MgNi$_2$Al [P4/mmm, tetragonal], +2.25% uniaxial strain parallel to [110] by DFT (PBEsol) => DOS within ~0.2 eV of E$_F$ 0.539 states/eV per atom, mean magnitude of the group velocity on the Fermi surface 4.980 10⁵ m/s, strain energy E$_s$ 2.827 meV/atom, stress along the uniaxial loading direction (positive for tension) 3.472 GPa
NbRu$_2$Ge [Fm-3m, cubic] by rev-vdW-DF2 => DOS within ~0.2 eV of E$_F$ 1.498 states/eV per atom, mean magnitude of the group velocity on the Fermi surface 1.845 10⁵ m/s
Mg$_2$HfGa$_5$ [I4/mmm, tetragonal] by HSE06 hybrid DFT => DOS within ~0.2 eV of E$_F$ 0.272 states/eV per atom
CaScPt2Zn [I-4m2] by r2SCAN meta-GGA => DOS within ~0.2 eV of E$_F$ 0.470 states/eV per atom, ħω_p (directional average) 4.083 eV, in-plane Drude plasma frequency 3.772 eV, c-axis Drude plasma frequency 4.643 eV, direction-averaged ρλ 17.91 10⁻¹⁶ Ω m², ρλ figure of merit for basal-plane transport 20.55 10⁻¹⁶ Ω m²
NbW [Cmm2, orthorhombic] by r²SCAN+SOC => DOS within ~0.2 eV of E$_F$ 0.703 states/eV per atom
PtGaGe [F-43m, cubic] by r2SCAN meta-GGA => DOS within ~0.2 eV of E$_F$ 0.317 states/eV per atom, mean magnitude of the group velocity on the Fermi surface 9.634 10⁵ m/s, ħω_p (directional average) 6.959 eV, direction-averaged ρλ 10.79 10⁻¹⁶ Ω m²
Zr$_2$RuGe$_2$ [P4/mbm, tetragonal], +0.5% uniaxial strain parallel to [110] by r2SCAN meta-GGA => DOS within ~0.2 eV of E$_F$ 0.314 states/eV per atom, strain energy E$_s$ 0.353 meV/atom, stress along the uniaxial loading direction (positive for tension) 1.296 GPa
AlNi$_2$Cu$_3$ [P6/mmm, hexagonal] by HSE06 hybrid DFT (remark: doubtful: the k-mesh, or the interpolation on it, may be too coarse) => DOS within ~0.2 eV of E$_F$ 0.338 states/eV per atom